Calculated properties

Calculations on monoclinic WMn₂Br₇ (P2) with r²SCAN+U+rVV10 yield a largest atomic moment of 4.55 μB, a magnetisation of 0.00 T and a lead of parallel spins over the best other order of -137 meV per magnetic atom.
With a learned potential, Reuss's bound at 300 K, on a structure that the potential relaxed and DFT didn't, we obtain for orthorhombic BeNi₄B₄ (Immm) a Reuss bulk modulus at 300 K by a learned potential of 216.3 GPa.
With r²SCAN, we obtain for hexagonal AlCuTi (P6₃/mmc) a density of 5.25 g/cm³, a cohesive energy of 4.39 eV/atom and a states at Fermi level of 0.63 per eV per atom.
With rVV10, we obtain for a two-dimensional crystal of rhombohedral FeMnP₂Te₆ (R3) (number of layers: 2) a cleavage energy of 0.45 J/m2.